Calculated properties

- CuMnHfSe4 (space group Imma, No. 74): r2SCAN nearest neighbours (Cu–Se) 2.38 Å, nearest neighbours (Mn–Se) 2.61 Å, nearest neighbours (Hf–Se) 2.66 Å
- amorphous Sn0.75Zn0.14In0.11O1.805: r²SCAN+rVV10 (remark: a learned potential made the glass) harmonic heat capacity (100 K) 0.162 J/(g K), harmonic heat capacity (150 K) 0.240 J/(g K), harmonic heat capacity (200 K) 0.302 J/(g K), harmonic heat capacity (250 K) 0.348 J/(g K), harmonic heat capacity (300 K) 0.381 J/(g K), harmonic heat capacity (400 K) 0.424 J/(g K)
- C26H22N6 (space group P-1, No. 2): r²SCAN+rVV10 energy above hull 201 meV/atom, cohesive energy 5.18 eV/atom, density 1.44 g/cm³
- interface between Mo(110) and LaAlO3(10−10): r²SCAN+rVV10 with HSE06 band edges electron barrier 1.58 eV
- SrPd6Cu6 (space group Immm): r2SCAN unscreened plasma energy of free electrons 4.12 eV, least unscreened plasma energy over polarisations 4.00 eV, lowest plasmon 7.56 eV, plasmonic quality −ε1/ε2 at 633 nm 0.28, sunlight absorbed by an opaque piece 39 %, daylight through a 10 nm film 29 %
- Sr2Cu2Si (space group C2/c, No. 15): r2SCAN mean Bader charge (Sr) 1.27 e, mean Bader charge (Cu) -0.75 e, mean Bader charge (Si) -1.06 e
- Nb3Cu2N (space group P4132): r2SCAN unscreened plasma energy of free electrons 2.04 eV, lowest plasmon 15.00 eV, sunlight absorbed by an opaque piece 41 %, daylight through a 10 nm film 20 %, mean interband ε2 from 800 to 2500 nm 44
- kesterite-type copper magnesium tin selenide, (123) surface plane: r²SCAN+rVV10 (remark: may be polar) surface energy 0.62 J/m2
- rocksalt magnesia, complex of Ga on the Mg site and N on the O site: r2SCAN (remark: Ga_Mg–N_O(+4) may not be converged) transition level above valence band (+4/+2) -1.03 eV
- monoclinic ZrO2 (space group P21/c), Ta on Zr's site next to a vacancy of O: HSE06 binding energy (positive if they attract) (Fermi level at the host's own trapped hole's level) -0.32 eV, binding energy (positive if they attract) (Fermi level at mid-gap) -0.32 eV, binding energy (positive if they attract) (between neutral defects) 0.55 eV
- HfSi5C6 (space group R3, No. 146), (0001) in-plane biaxial strain of -1.5%: r²SCAN+D3(BJ) calculated band gap 1.68 eV
- Mg2RhGe (space group R3m, No. 160): r2SCAN permittivity at 633 nm (ε1) -5.7, permittivity at 633 nm (ε2) 12
- Bi2TeO6 (space group P21/c), O vacancy, site 4e at 0.14 0.09 0.22: r²SCAN with HSE06 band edges (remark: further charges may be stable) transition level above valence band (+2/0) 2.18 eV, transition level below conduction band (+2/0) 2.73 eV
- Tm3Co2Ge4 (space group C2/m, No. 12): r2SCAN bulk modulus 104 GPa
- TaTe3 (space group P21/m): r²SCAN+rVV10 states at Fermi level with spin-orbit coupling 0.18 per eV per atom
- CaNi6Ga6 (space group Immm): r2SCAN field gradient Vzz (Ca) -1.40 ×10²¹ V/m², field gradient's asymmetry (Ca) 0.17, quadrupole coupling size (Ca) 1.38 MHz, highest NQR line (Ca) 0.296 MHz
- pyrochlore Hg2Ni2OF6: r²SCAN+U nearest neighbours (Ni–F) 1.99 Å, nearest neighbours (Hg–O) 2.24 Å
- Ra2SrNpO6 (space group P2_1/c, No. 14): r2SCAN electron mass (at 12° from c) 37 m_e, electron mass (along b) 37 m_e
- TaCo3B2 (space group P6/mmm): r2SCAN reflectance (450 nm) 53 %, reflectance (550 nm) 56 %, reflectance (633 nm) 59 %, reflectance (650 nm) 60 %
- Pt2Cu3Zn4 (space group C2/m, No. 12): r2SCAN energy of formation -0.35 eV/atom
- Sr(N3)2 (strontium azide) (space group Fddd, No. 70): r²SCAN+rVV10 density 2.80 g/cm³, energy above competing phases 45 meV/atom, cohesive energy 4.67 eV/atom; vs experiment: density = 2.73 g/cm³
- Sr2FeAs2O6 (space group C2/m, No. 12): r²SCAN+U shifted to the HSE06 gap refractive index at long wavelengths 2.01, electronic permittivity 4.06, refractive index at 589 nm 2.08, birefringence at long wavelengths 0.125, birefringence at 589 nm 0.139, Abbe number 22
- KVHFI2 (space group Pmmm, No. 47): PBEsol energy of formation -1.15 eV/atom
- C9H10ClN3O5Ru (space group P-1): r²SCAN+rVV10 shifted to the HSE06 gap refractive index at 589 nm (at 31° from c) 1.76, refractive index at 589 nm (at 33° from a) 1.88, refractive index at 589 nm (at 25° from b) 2.06